Formula  Theory  Result
LaAlxY1−xO3 (x = 0.75)/KNbO3 interface, strained to LaAl0.75Y0.25O3 (001)  a dielectric-dependent hybrid+SOC  valence band discontinuity ΔE_v (positive if higher in LaAl0.75Y0.25O3) 0.003 eV; theoretical band gap E_g of LaAl0.75Y0.25O3 6.394 eV; theoretical band gap E_g of KNbO3 2.984 eV
CaHf0.75Ti0.25O3/BiSc0.5In0.5O3 on CaHf0.75Ti0.25O3(001)  a dielectric-dependent hybrid+SOC  valence band discontinuity ΔE_v (positive if higher in CaHf0.75Ti0.25O3) -1.308 eV; theoretical band gap E_g of CaHf0.75Ti0.25O3 5.063 eV; theoretical band gap E_g of BiSc0.5In0.5O3 3.546 eV